Calculated properties

Ti3NbC (C2/m) by r²SCAN (remark: metallic, and in good metals electrons carry most of the heat) -> bulk over shear modulus 2.54, longitudinal sound speed 6.50 km/s, transverse sound speed 3.30 km/s, mean sound speed 3.70 km/s, Debye temperature 447 K, minimum lattice thermal conductivity 1.2 W/(m K)
Ge3N4 (I-43d), at 300 K by r²SCAN -> isotopically pure lattice thermal conductivity 97 W/(m K), isochoric heat capacity 2.42 MJ/(m³ K), heat capacity weighted anharmonic linewidth percent of frequency 0.18, cubic forces at classical thermal displacements percent of harmonic 12
petedunnite (CaZnSi2O6), F-for-O substitution, 8f site at (0.14, 0.25, 0.68), most favorable growth conditions for the defect by r²SCAN with HSE06 band edges -> formation energy with Fermi level in mid gap 0.65 eV
TiCuRhGa (F-43m) by PET-OMAD-S (machine-learned potential) -> lowest optical phonon at the zone centre (negative if imaginary) 109.1 cm⁻¹